Calculated properties

- P4/mmm BaNb4O6(001) on P-6m2 WN(10-10): r²SCAN+rVV10 ideal work of separation (W_sep) 2.60 J/m², shortest interatomic distance across the interface 2.17 angstrom, contact potential difference Φ(BaNb₄O₆) − Φ(WN) -2.31 eV
- Ir(111) on HfO2(−111) (baddeleyite structure): r²SCAN+rVV10 (remark: this method failed a lab check: a work of adhesion's change between two substrates) separation work 1.45 J/m², W_adh (upper limit 2 × metal surface energy) 1.45 J/m², θ_c 120 °
- Rb₃AuO(110) (Pm-3m) on a Bi₂Al₄O₉(010) (Pbam) substrate: r²SCAN+rVV10 ideal work of separation (W_sep) 1.40 J/m², shortest interatomic distance across the interface 2.07 angstrom, interface dipole potential step ΔV -1.89 eV
- InAs(110) (F-43m) on a CaTe(100) (Fm-3m) substrate: r²SCAN+rVV10 ideal work of separation (W_sep) 0.315 J/m², shortest interatomic distance across the interface 3.17 angstrom, interface dipole potential step ΔV 0.621 eV